According to GGA-PBEsol, HfMoN$_{2}$ (space group P$\bar{6}$m2) has a unit-cell volume of 42.35 Å³ and a number of formula units Z of 1. At the r²SCAN level, BaAu$_{3}$Si (space group P4/nmm) shows a unit-cell volume of 227.9 Å³, a number of formula units Z of 2 and a volume per atom of 22.79 Å³. At the GGA-PBE level, MgZnO$_{2}$ (space group R$\bar{3}$m) shows a unit-cell volume (hexagonal axes, 12 atoms) of 118.7 Å³. According to SCAN+rVV10, SrMgZnN2 (space group I4mm) has a unit-cell volume (10 atoms) of 160.3 Å³. According to mBEEF, TaSTe (space group F$\bar{4}$3m) has a unit-cell volume (Z = 16) of 1182 Å³. According to r²SCAN, Mn$_{5}$Rh$_{2}$ (space group C2/m) has a unit-cell volume (Z = 2) of 196.3 Å³ and a volume per atom of 14.02 Å³. At the SevenNet-0 (machine-learned potential) level, CaLaTi$_{2}$O$_{6}$ (space group Fm$\bar{3}$m) shows a unit-cell volume of 484.2 Å³ and a number of formula units Z of 4. According to r²SCAN, Nb$_{2}$Cu$_{3}$Ag (space group P$\bar{6}$m2) has a unit-cell volume of 86.83 Å³ and a number of formula units Z of 1. According to MACE-MPA-0 (machine-learned potential), YCuIn (space group P6$_{3}$/mmc) has a unit-cell volume of 131.6 Å³, a number of atoms in the cell of 6 and a volume per atom of 21.93 Å³. At the r²SCAN+rVV10 level, Hg$_{2}$TeS (space group R3m) shows a unit-cell volume (hexagonal axes) of 360.6 Å³, a number of atoms in the cell of 12 and a volume per atom of 30.05 Å³. According to GGA-PBEsol, TaNbC2 (space group P-6m2) has a unit-cell volume of 51.57 Å³ and a number of atoms in the cell of 4. At the GFN1-xTB (tight binding) level, spinel CdGa$_{2}$O$_{4}$ (space group Fd$\bar{3}$m) shows a unit-cell volume (Z = 8) of 688.3 Å³. At the r²SCAN+rVV10 level, BiHgI (space group C2/m) shows a unit-cell volume (12 atoms) of 429.6 Å³. At the GGA-PBEsol level, Nb$_{2}$Fe$_{3}$Co (space group R$\bar{3}$m) shows a unit-cell volume (hexagonal axes) of 224.2 Å³ and a number of formula units Z of 3. According to GGA-PBEsol, Ti$_{2}$MoGa$_{2}$ (space group C2/m) has a unit-cell volume of 152.9 Å³, a number of atoms in the cell of 10 and a volume per atom of 15.29 Å³. At the r²SCAN level, RbLiTeS3O12 (space group P63) shows a unit-cell volume of 539.3 Å³, a number of formula units Z of 2 and a volume per atom of 14.98 Å³. According to MACE-MPA-0 (machine-learned potential), BeCd$_{3}$Te$_{4}$ (space group I$\bar{4}$2m) has a unit-cell volume of 523.7 Å³, a number of atoms in the cell of 16 and a volume per atom of 32.73 Å³. At the PET-OMAD-S+D3(BJ) (machine-learned potential) level, InAlPAs (space group Cm) shows a unit-cell volume of 187.4 Å³ and a number of formula units Z of 2. At the GGA-PBEsol level, CsSr2AsI2 (space group P-6m2) shows a unit-cell volume of 237.2 Å³ and a number of atoms in the cell of 6. At the GGA-PBE level, BeFeNi$_{2}$ (space group P4/mmm) shows a unit-cell volume of 40.41 Å³ and a number of atoms in the cell of 4. At the r²SCAN level, Cs2CaH4 (space group I4/mmm) shows a unit-cell volume (Z = 2) of 327.0 Å³. According to r²SCAN, CaAuGa$_{3}$ (space group I4mm) has a unit-cell volume of 198.4 Å³ and a number of formula units Z of 2. According to GGA-PBE, Ti$_{3}$MoN$_{2}$ (space group Imm2) has a unit-cell volume (12 atoms) of 150.8 Å³. According to mBEEF, Pb4SnSTe4 (space group R-3m) has a unit-cell volume (hexagonal axes) of 965.8 Å³ and a number of formula units Z of 3. According to GGA-PBE, cotunnite HfO$_{2}$ (space group Pnma) has a unit-cell volume of 122.0 Å³ and a number of atoms in the cell of 12. At the PET-MAD-S 1.6+D3(BJ) (machine-learned potential) level, InAlN$_{2}$ (space group R$\bar{3}$m) shows a unit-cell volume (hexagonal axes, 12 atoms) of 123.1 Å³ and a volume per atom of 10.26 Å³. According to vdW-DF2, Cu2TeI6 (space group R-3) has a unit-cell volume (hexagonal axes, 27 atoms) of 1089 Å³. At the r²SCAN level, Na$_{4}$CuI$_{5}$ (space group Immm) shows a unit-cell volume of 625.6 Å³ and a number of formula units Z of 2. At the r²SCAN-L level, Ta$_{4}$AlSi (space group I422) shows a unit-cell volume (12 atoms) of 198.5 Å³. According to r²SCAN, Ti$_{5}$In$_{3}$ (space group Cmmm) has a unit-cell volume (Z = 2) of 302.9 Å³. At the r²SCAN level, GaAl$_{2}$InAs$_{2}$PSb (space group Pm) shows a unit-cell volume (8 atoms) of 201.0 Å³. According to GGA-PBE, La$_{4}$CoCd (space group F$\bar{4}$3m) has a unit-cell volume of 2816 Å³ and a number of formula units Z of 16.